Task: estimate the r2SCAN+rVV10 with HSE06 band edges result for Ca4As2O(001) on InP(110).
Answer: VBM of Ca4As2O relative to InP 0.307 eV and CBM of Ca4As2O relative to InP 0.784 eV

Task: estimate the r2SCAN+rVV10 with HSE06 band edges result for BeO(0001)B on hexagonal MoS2(0001), fit 2.
Answer: VBM of BeO relative to MoS2 -1.90 eV and CBM of BeO relative to MoS2 6.24 eV

Q: What does r2SCAN+rVV10 with HSE06 band edges give for BeO(10-10) on BaS(100), fit 2?
A: The VBM of BeO relative to BaS is -2.34 eV and the CBM of BeO relative to BaS is 4.19 eV.

Q: What does r2SCAN+rVV10 with dielectric-dependent hybrid r2SCAN band edges give for Ge(110) on InP(110)?
A: The VBM of Ge relative to InP is 0.89 eV.
Experiment gives the interface of Ge with InP a valence band offset of 0.64 eV (in size, (110) face, amorphous Ge overlayer, photoemission).

Q: What does r2SCAN+rVV10 with HSE06 band edges give for I41/amd NbBO4(100) on Fm-3m Rb2Se(111)?
A: The VBM of NbBO4 relative to Rb2Se is -3.44 eV and the CBM of NbBO4 relative to Rb2Se is -1.77 eV.

Task: estimate the r2SCAN+rVV10 with HSE06 band edges result for Fm-3m PrN(100) on Fm-3m CeO2(110) (remark: 4f levels left out).
Answer: VBM of PrN relative to CeO2 2.29 eV and CBM of PrN relative to CeO2 -0.77 eV

Q: What does r2SCAN+rVV10 with HSE06 band edges give for InTaO4(010) on ZnV2O6(001)?
A: The VBM of InTaO4 relative to ZnV2O6 is -0.81 eV and the CBM of InTaO4 relative to ZnV2O6 is 0.97 eV.

Task: estimate the r2SCAN+rVV10 with HSE06 band edges result for Gd3GaO6(110) on MgTe(11-20) (remark: 4f levels left out).
Answer: VBM of Gd3GaO6 relative to MgTe -1.58 eV and CBM of Gd3GaO6 relative to MgTe 0.634 eV

Q: What does r2SCAN+rVV10 with HSE06 band edges give for PrAlO3(11-20) on AlInAs2(100) [zincblende (110)] (remark: 4f levels left out)?
A: The VBM of PrAlO3 relative to AlInAs2 is -3.34 eV and the CBM of PrAlO3 relative to AlInAs2 is 0.71 eV.

Task: estimate the r2SCAN+rVV10 with HSE06 band edges result for R-3m RbNdSe2(10-14) on P63/mmc MoTe2(0001) (remark: 4f levels left out).
Answer: VBM of RbNdSe2 relative to MoTe2 -0.01 eV and CBM of RbNdSe2 relative to MoTe2 1.29 eV

Q: What does r2SCAN+rVV10 give for ZnSnAs2(100) on CdGeAs2(100), fit 3 (remark: not checked against measurements)?
A: The VBM of ZnSnAs2 relative to CdGeAs2 is 0.05 eV and the CBM of ZnSnAs2 relative to CdGeAs2 is 0.21 eV.

Q: What does r2SCAN+rVV10 with HSE06 band edges give for ZnTe(110) on AlSb(110)?
A: The VBM of ZnTe relative to AlSb is -0.38 eV and the CBM of ZnTe relative to AlSb is 0.10 eV.

Q: What does r2SCAN+rVV10 with HSE06 band edges give for SrF2(111) on SrBr2(110)?
A: The VBM of SrF2 relative to SrBr2 is -2.72 eV and the CBM of SrF2 relative to SrBr2 is 0.845 eV.

Task: estimate the r2SCAN+rVV10 with HSE06 band edges result for TiS2(0001) on MgO(100).
Answer: VBM of TiS2 relative to MgO 0.621 eV and CBM of TiS2 relative to MgO -5.46 eV

Q: What does r2SCAN+rVV10 with HSE06 band edges give for Pmc21 AlInN2(100) [wurtzite (11-20)] on C2/m Gd3BiO3(100) (remark: 4f levels left out)?
A: The VBM of AlInN2 relative to Gd3BiO3 is -3.12 eV and the CBM of AlInN2 relative to Gd3BiO3 is -1.22 eV.

Task: estimate the r2SCAN+rVV10 with HSE06 band edges result for CaO2(001) on Cu3VS4(100).
Answer: VBM of CaO2 relative to Cu3VS4 -0.89 eV and CBM of CaO2 relative to Cu3VS4 2.21 eV

Task: estimate the r2SCAN+rVV10 with dielectric-dependent hybrid r2SCAN band edges result for GaAs(100) on ZnSiAs2(100), fit 3 (remark: not checked against measurements).
Answer: VBM of GaAs relative to ZnSiAs2 0.08 eV and CBM of GaAs relative to ZnSiAs2 -0.34 eV

Task: estimate the r2SCAN+rVV10 with HSE06 band edges result for cubic HfO2(110) on Sr3GeO(100).
Answer: VBM of HfO2 relative to Sr3GeO -4.45 eV and CBM of HfO2 relative to Sr3GeO 0.33 eV

Task: estimate the r2SCAN+rVV10 with HSE06 band edges result for SiO2(001) (P41212) on NaHoS2(10-14) (remark: 4f levels left out).
Answer: VBM of SiO2 relative to NaHoS2 -2.70 eV and CBM of SiO2 relative to NaHoS2 1.75 eV

Q: What does r2SCAN+rVV10 with HSE06 band edges give for CdF2(110) on SiC(110) (F-43m)?
A: The VBM of CdF2 relative to SiC is -4.27 eV and the CBM of CdF2 relative to SiC is -1.27 eV.

Task: estimate the r2SCAN+rVV10 with dielectric-dependent hybrid r2SCAN band edges result for InGaP2(100) [zincblende (110)] on Ga2AsP(100) [zincblende (110)] (remark: not checked against measurements).
Answer: VBM of InGaP2 relative to Ga2AsP -0.16 eV and CBM of InGaP2 relative to Ga2AsP -0.11 eV

Task: estimate the r2SCAN+rVV10 with HSE06 band edges result for CdSnP2(110) on InP(110).
Answer: VBM of CdSnP2 relative to InP 0.0387 eV and CBM of CdSnP2 relative to InP -0.144 eV

Task: estimate the r2SCAN+rVV10 with HSE06 band edges result for Cmc21 Gd3GaO6(110) on C2/c SrSiO3(11-1) (remark: 4f levels left out).
Answer: VBM of Gd3GaO6 relative to SrSiO3 1.60 eV and CBM of Gd3GaO6 relative to SrSiO3 0.47 eV

Task: estimate the r2SCAN+rVV10 with HSE06 band edges result for TiO2(110) (P42/mnm) on BaZnOS(110).
Answer: VBM of TiO2 relative to BaZnOS -1.35 eV and CBM of TiO2 relative to BaZnOS -1.35 eV